{"compound": "AlCuF6Na", "space_group": "C2/c", "method": "r2SCAN+U", "calculated electronic band gap [eV]": 2.79}
{"compound": "CaY2Ge2", "space_group": "P4/mbm", "method": "HSE06", "calculated electronic band gap [eV]": 0.00}
{"compound": "Ga2GeTe", "space_group": "I-42d", "method": "DD-r2SCANH with spin-orbit coupling", "calculated electronic band gap [eV]": 0.94}
{"compound": "BiGaSn2", "space_group": "P4/mmm", "method": "HSE06", "calculated electronic band gap [eV]": 0.00}
{"compound": "F9OP", "space_group": "R3", "method": "HSE06", "calculated electronic band gap [eV]": 2.95}
{"compound": "CuK2Sb", "space_group": "Cmcm", "method": "HSEsol", "calculated electronic band gap [eV]": 1.71}
{"compound": "Ge6Sb3As", "space_group": "R3m", "method": "HSE06+D3", "calculated electronic band gap [eV]": 0.00}
{"compound": "strontium metaphosphate", "space_group": "P2_1", "method": "r2SCAN", "calculated electronic band gap [eV]": 6.52, "observed": "SrP2O6 (amorphous): optical gap = 6.8 eV (VUV transmission edge)"}